Calculated properties

crystal & space group & functional & result \\
\hline
SrCrTiO$_{6}$ & P$\bar{1}$ & r2SCAN meta-GGA & unit cell volume 938.2 Å³; number of atoms in the cell 72; volume per atom 13.03 Å³ \\
perovskite BiInO$_{3}$ & Pna2$_{1}$ & HSE06+D3 & unit cell volume (Z = 4) 273.0 Å³ \\
Mg$_{3}$ZnS$_{2}$Te$_{2}$ & R3m & PET-OMat-S (machine-learned potential) & unit cell volume (hexagonal axes, 24 atoms) 656.8 Å³; volume per atom 27.37 Å³ \\
In$_{2}$AlAs$_{2}$Sb & P3m1 & GGA-PBEsol & unit cell volume (Z = 1) 171.5 Å³ \\
Ga$_{3}$Al$_{2}$Sb$_{5}$ & I$\bar{4}$m2 & DFT-LDA & unit cell volume 560.7 Å³; number of formula units Z 2 \\
LiY8Cu3P4O8 & Aem2 & r2SCAN meta-GGA & unit cell volume (96 atoms) 1468 Å³; volume per atom 15.29 Å³ \\
stannite-type Ag$_{2}$ZnSnS$_{4}$ & - & PET-OMAD-S (machine-learned potential) & unit cell volume 356.0 Å³; number of atoms in the cell 16 \\
TaCu$_{3}$Zn$_{2}$ & P4/mmm & GGA-PBEsol & unit cell volume (6 atoms) 78.26 Å³ \\
Sr2YBiO6 & C2/m & DFT-LDA & unit cell volume 289.2 Å³; number of atoms in the cell 20 \\
stannite-type Cu$_{2}$HgGeTe$_{4}$ & - & SevenNet-0 (machine-learned potential) & unit cell volume (16 atoms) 472.8 Å³ \\
HfNb3S8 & C2/m & r²SCAN+D3(BJ) & unit cell volume 479.9 Å³; number of atoms in the cell 24; volume per atom 20.00 Å³ \\
La$_{4}$Zr$_{4}$Bi$_{3}$Pb & I4mm & PET-MAD-S 1.6 (machine-learned potential) & unit cell volume 704.6 Å³; number of formula units Z 2; volume per atom 29.36 Å³ \\
Zr$_{2}$Co & I4/mcm & revPBE+D3 & unit cell volume (12 atoms) 208.6 Å³ \\
RuNiSi$_{2}$ & P4/mmm & GGA-PBEsol & unit cell volume 46.95 Å³; number of formula units Z 1 \\
La$_{3}$C$_{14}$ & C2/m & r2SCAN meta-GGA & unit cell volume (34 atoms) 411.1 Å³; volume per atom 12.09 Å³ \\
thiospinel CuV$_{2}$S$_{4}$ & - & r²SCAN0 & unit cell volume 1004 Å³; number of formula units Z 8; volume per atom 17.93 Å³ \\
T′-Nd2CuO4 & I4/mmm & r²SCAN+U & unit cell volume (14 atoms) 191.7 Å³ \\
VCl$_{2}$ & Fm$\bar{3}$m & GGA-PBEsol & unit cell volume 227.1 Å³; number of formula units Z 4 \\
MgZnSe2 & Pmm2 & HSE06 hybrid DFT & unit cell volume 98.73 Å³; number of formula units Z 1 \\
V3Re5 & P4/mmm & PET-OMat-S (machine-learned potential) & unit cell volume 114.5 Å³; number of atoms in the cell 8 \\
Ti$_{3}$BO & Cmcm & r2SCAN meta-GGA & unit cell volume (Z = 4) 229.4 Å³; volume per atom 11.47 Å³ \\
LaRhBiSb & P4/nmm & r2SCAN meta-GGA & unit cell volume 210.9 Å³; number of atoms in the cell 8 \\
Mg$_{3}$Y$_{4}$Ga & P4/mmm & r²SCAN-L & unit cell volume (Z = 1) 206.5 Å³ \\
bcc Fe & - & PET-OMat-S (machine-learned potential) & unit cell volume 22.77 Å³; number of atoms in the cell 2 \\
2H-WS2 & P63/mmc & rVV10 & unit cell volume 111.6 Å³; number of formula units Z 2 \\
SrCaMgN$_{6}$C$_{6}$O$_{6}$ & R3 & optB88-vdW & unit cell volume (hexagonal axes, 63 atoms) 649.7 Å³ \\
Cu2Al3 & P-3m1 & MACE-MPA-0 (machine-learned potential) & unit cell volume (5 atoms) 74.17 Å³ \\
IrSnSe & P2$_{1}$/c & r2SCAN meta-GGA & unit cell volume 244.4 Å³; number of atoms in the cell 12 \\
SiSn$_{2}$GeO$_{8}$ & Cmm2 & GGA-PBE & unit cell volume (24 atoms) 256.5 Å³ \\
CsCuHfN$_{2}$ & P$\bar{4}$m2 & PET-OMAD-S (machine-learned potential) & unit cell volume (Z = 1) 94.42 Å³; volume per atom 18.88 Å³ \\
Ag2Ga2SSe3 & P1 & GGA-PBEsol & unit cell volume 370.8 Å³; number of formula units Z 2 \\
Ni$_{3}$Cu$_{2}$ & R$\bar{3}$m & MACE-MPA-0 (machine-learned potential) & unit cell volume (hexagonal axes) 169.2 Å³; number of atoms in the cell 15 \\